DFT results

- TiMoRe2 [Fm-3m]: r²SCAN root-mean-square Fermi speed ⟨v_F²⟩^(1/2) 5.55 10⁵ m/s, plasma frequency along the a axis 3.95 eV, ωp (E ∥ b) 3.95 eV, c-axis plasma frequency 3.95 eV
- AgAl4 [R-3m]: r²SCAN root-mean-square Fermi speed ⟨v_F²⟩^(1/2) 11.74 10⁵ m/s, plasma frequency along the a axis 8.20 eV, ωp (E ∥ b) 8.20 eV, c-axis plasma frequency 8.47 eV